DFT results

SiTe (Cmc21) | HSE06+D3 | net moment 0.00 μB/atom
MnCo2Al3 (P4/mmm) | r2SCAN | electrons per atom (filled shells, Mn 3d) 5.9 | band centre from the Fermi level (filled shells, Mn 3d) -2.40 eV | electrons per atom (filled shells, Co 3d) 8.1 | band centre from the Fermi level (filled shells, Co 3d) -1.98 eV | electrons per atom (filled shells, Al 3p) 2.4 | band centre from the Fermi level (filled shells, Al 3p) -4.22 eV
Pb3CdSnS5 (R3m), -0.5% uniaxial strain along [0001] | PBEsol | lowest optical phonon at the zone centre (negative if imaginary) 36.15 cm⁻¹
ordered PtS$_{0.5}$SeTe$_{0.5}$ (#156) | r2SCAN+rVV10 | lowest optical phonon at the zone centre (negative if imaginary) 24.58 cm⁻¹
orthorhombic PtGe, (011) face, outermost layer Ge, subsurface Pt | r2SCAN | tensile surface stress averaged over directions 1.1 N/m
Co (0001)/1L SnO contact | r2SCAN+rVV10 with HSE06 band edges (remark: this method failed a lab check: a barrier's change between two contacts, against spectra) | electron barrier 1.562 eV | hole barrier 2.426 eV
TiPdCuGa (#216) | r2SCAN | states at the Fermi level per eV per atom of its element (Ti 3d) 1.03 | states at the Fermi level per eV per atom of its element (Pd 4d) 0.17 | states at the Fermi level per eV per atom of its element (Cu 3d) 0.15 | states at the Fermi level per eV per atom of its element (Ga 4s) 0.014 | states at the Fermi level per eV per atom of its element (Ga 4p) 0.22
NbLiCu$_4$ (#216) | HSE06 | lowest optical phonon at the zone centre (negative if imaginary) 73.56 cm⁻¹
CsRbBeCl$_4$ (#11) | r2SCAN+rVV10 | distance to the next valence band 0.00 eV
MnPaBr6 (R-3) | r2SCAN+U+rVV10 | other spins edge below the valence band top 2.15 eV | other spins edge above the conduction band bottom 0.49 eV
amorphous Nb72Ge14Zr14 oxide | r2SCAN with HSE06's shift (remark: a learned potential made the glass) | theoretical Tauc gap 4.156 eV | refractive index at 633 nm 2.126
PrMn$_2$SiGe (#63) | MS1 (remark: doubtful: it includes the strain energy of another functional's geometry) | energy of mixing from PrMn2Si2 and PrMn2Ge2 in the I4/mmm structure 9.969 meV/atom